Crystal  Symmetry  Case  experiment  Theory  Remark  Result
MgCo2O4  R3m  -  -  r2SCAN, quasi-harmonic to first order  -  direction-averaged linear expansion coefficient α_L(300 K) computed with the r2SCAN functional 6.6 ×10⁻⁶ K⁻¹; average linear thermal expansion coefficient from 300 to 1000 K calculated with r2SCAN 8.7 ×10⁻⁶ K⁻¹; thermodynamic Gruneisen parameter γ_th at T = 300 K from the r2SCAN meta-GGA 1.21; r2SCAN thermal pressure coefficient at 300 K 3.79 MPa/K
amorphous Ge48Te37S15  -  -  -  r2SCAN with HSE06's shift  a learned potential made the glass; this method failed a lab check: Tauc gap, between like materials  theoretical Tauc optical gap 0.466 eV
TaGa2  Cmcm, orthorhombic  -  -  r²SCAN  -  elastic stiffness C11 238 GPa; elastic stiffness C12 96.7 GPa; elastic stiffness C13 135 GPa; elastic stiffness C22 266 GPa; elastic stiffness C23 60.6 GPa; elastic stiffness C33 283 GPa
wurtzite gallium antimonide  P63mc, hexagonal  interstitial H (H(i))  -  r2SCAN+rVV10 with HSE06 band edges  -  (+1/-1) level relative to the valence band maximum 0.13 eV; (+1/-1) level's depth below the conduction band minimum 0.61 eV
P4/nmm LaSF(001) on R-3m RbSmS2(10-11)  -  -  -  r2SCAN+rVV10  -  work of separation 0.42 J/m2; minimum atom–atom distance between film and substrate 2.90 Å; potential step due to the interface dipole 1.64 eV
GdFeO3  Pnma  -  bulk modulus = 182 GPa (GdFeO3-type perovskite, isothermal, from high-pressure compression)  optB88-vdW, under hydrostatic pressure  -  compression modulus 173 GPa
W2MoSe2S4  P3m1, trigonal  -  -  r2SCAN + spin-orbit coupling  -  spin splitting ΔE_VB 430 meV; conduction-electron spin splitting 3 meV
Ta4NiCo  I422, tetragonal  uniaxial strain ε = +1% along [001]  -  HSE  -  softest optical mode frequency at q = 0 (negative if unstable) -39.05 cm⁻¹
Ca5Bi3O  I4/mcm  (001) surface, ending in 2 Ca over BiO and, on the other side, ending in CaBi2 over 2 Ca  -  r2SCAN+rVV10  -  average surface formation energy 1.02 J/m2; average of the principal surface stresses (mean of both faces, tension positive) 0.7 N/m
VRu3Ga2  P4/mmm  -  -  r²SCAN  -  unscreened plasma frequency 4.29 eV; Fermi-surface rms average of v_F 4.92 ×10⁵ m/s; electrical resistivity times electron MFP 14.6 ×10⁻¹⁶ Ω m²; lowest plasma frequency ω_p 3.49 eV; Drude plasma energy (maximum over directions) 4.64 eV; ρλ along the most favorable axis 13.2 ×10⁻¹⁶ Ω m²
YIr3B4  P63/m, hexagonal  -  -  r²SCAN  -  imaginary part of the interband dielectric function at 0.5 eV 28; imaginary part of the interband dielectric function at 0.75 eV 20; imaginary part of the interband dielectric function at 1 eV 13; imaginary part of the interband dielectric function at 1.25 eV 9.9; imaginary part of the interband dielectric function at 1.5 eV 12; imaginary part of the interband dielectric function at 2 eV 19
ScNi8  I4/mmm, tetragonal  -  -  r2SCAN + spin-orbit coupling  -  upper limit of the energy product 48 kJ/m³; spin magnetization 0.49 T